{"compound": "Fe4Co", "space_group": "R-3m", "method": "r²SCAN", "unit-cell volume (hexagonal axes) [Å³]": 172.9, "number of formula units Z": 3}
{"compound": "Hg1 S2 Sn1", "space_group": "P-6m2", "method": "optB88-vdW", "unit-cell volume (8 atoms) [Å³]": 251.5}
{"compound": "Mn1 Ta2", "space_group": "I4/mmm", "method": "r²SCAN", "unit cell volume (Z = 2) [Å³]": 92.95}
{"compound": "NaLiC2", "space_group": "Imm2", "method": "r²SCAN", "unit cell volume [Å³]": 120.9, "number of formula units Z": 2}
{"compound": "Ga1 N6 Sc4 Y1", "space_group": "P3m1", "method": "r²SCAN", "unit cell volume (12 atoms) [Å³]": 138.8}
{"compound": "Pt4 Ru4 Sb1", "space_group": "Cmmm", "method": "r²SCAN", "unit cell volume (Z = 2) [Å³]": 285.7}
{"compound": "lead bismuth oxybromide", "space_group": "P4/mmm", "method": "r2SCAN+rVV10", "unit cell volume [Å³]": 403.8, "number of atoms in the cell": 20}
{"compound": "scheelite-type lutetium vanadate", "space_group": "I41/a", "method": "r²SCAN", "unit cell volume (24 atoms) [Å³]": 271.4, "volume per atom [Å³]": 11.31}
{"compound": "Hf1 Mn1 Sc2 Se6", "space_group": "C2/m", "method": "r2SCAN+rVV10", "unit cell volume [Å³]": 470.8, "number of atoms in the cell": 20}
{"compound": "cobalt disilicide", "space_group": "I4/mcm", "method": "vdW-DF3-opt1", "unit cell volume (12 atoms) [Å³]": 143.7}
{"compound": "Al1 Zn5", "space_group": "Cmmm", "method": "r²SCAN", "unit cell volume [Å³]": 176.3, "number of formula units Z": 2}
{"compound": "Hf1 Mg1 Zn2", "space_group": "P4/mmm", "method": "r²SCAN", "volume of the unit cell [Å³]": 69.44, "number of formula units Z": 1}
{"compound": "six-layer hexagonal barium ruthenium trioxide", "method": "r²SCAN", "volume of the conventional unit cell (30 atoms) [Å³]": 403.5}
{"compound": "Co1 H4 Ti1", "space_group": "P4/nmm", "method": "r²SCAN", "unit cell volume [Å³]": 75.36, "number of atoms in the cell": 12}
{"compound": "titanium(IV) selenide", "space_group": "Fd-3m", "method": "r²SCAN", "unit cell volume (48 atoms) [Å³]": 1083, "volume per atom [Å³]": 22.57}
{"compound": "wurtzite MgO", "space_group": "P63mc", "method": "rigid-ion Morse (force field)", "volume of the conventional unit cell [Å³]": 48.24, "number of formula units Z": 2}